Calculated properties

brownmillerite Sr2In2O5 (Ima2), Sr 3d5/2 core level
functional: HSE
binding energy from the valence band top: 130.45 eV

wurtzite-kesterite Cu2ZnSiS4, Cu 2p core level, reference: copper, in space group 225
functional: r²SCAN
binding energy from the valence band top: 932.26 eV
binding energy shift: -0.44 eV
initial state part of the shift: -1.58 eV
screening part of the shift: 1.15 eV

layered LiNbO2, O 1s core level, reference: IrO2, in space group 136
functional: r²SCAN
binding energy from the valence band top: 530.98 eV
binding energy shift: 0.98 eV
initial state part of the shift: -0.11 eV
screening part of the shift: 1.09 eV

ordered ZnTe0.25Se0.75 (P-43m), Se 3d5/2 core level
functional: HSE
binding energy from the valence band top: 52.78 eV